Computed values

Within vdW-DF3-opt1, Ba3As2Bi (P-62m) is found to have a unit cell volume of 454.6 Å³, a number of formula units Z of 2 and a volume per atom of 37.88 Å³.
LaGaSb₂ (C222₁) was studied in PET-OMat-S (machine-learned potential), where its volume of the conventional unit cell (16 atoms) equals 451.0 Å³.
Within rVV10, PtVMoSe6 (Cm) is found to have a unit cell volume of 381.9 Å³ and a number of atoms in the cell of 18.
Ba2MgAl7 (P-4m2) was studied in r2SCAN meta-GGA, where its volume of the conventional unit cell (Z = 1) equals 243.6 Å³.
LaCoBN (P4/nmm) was studied in DFT-LDA, where its volume of the unit cell equals 97.70 Å³ and its number of atoms in the cell equals 8.
Within SevenNet-0 (machine-learned potential), AgLiCuS₂ (I4̄m2) is found to have a volume of the conventional unit cell (10 atoms) of 165.1 Å³.
Within PET-OMAD-S (machine-learned potential), CrB-type zirconium monosilicide is found to have a unit cell volume (8 atoms) of 138.3 Å³ and a volume per atom of 17.28 Å³.
AlGe (Pmma) was studied in r2SCAN meta-GGA, where its cell volume (80 atoms) equals 1558 Å³.
Within r2SCAN+D3(BJ)-ATM, In₅SnBi₂SbTe (P1) is found to have a unit cell volume (10 atoms) of 365.9 Å³.
Within r2SCAN meta-GGA, double perovskite Ba₂YUO₆ is found to have a unit cell volume (40 atoms) of 668.4 Å³.
Within r2SCAN meta-GGA, ordered WGe₀.₂₅Si₁.₇₅ (Amm2) is found to have a cell volume V of 326.8 Å³ and a number of atoms in the cell of 24.
Within DFT (PBE), indium monobromide (Pnma) is found to have a conventional cell volume (8 atoms) of 273.8 Å³.